DFT results

Cs2KInF4 in Cm by LDA → conventional cell volume 356.5 Å³, number of atoms in the cell 16
VIrGe in F-43m by PET-OMAD-S (machine-learned potential) → cell volume V (Z = 4) 193.5 Å³
HfIn2N3 in Immm by PET-OMat-S (machine-learned potential) → unit cell volume 161.5 Å³, number of atoms in the cell 12
TlCuS2 in Pna21 by PBE → conventional cell volume (16 atoms) 369.1 Å³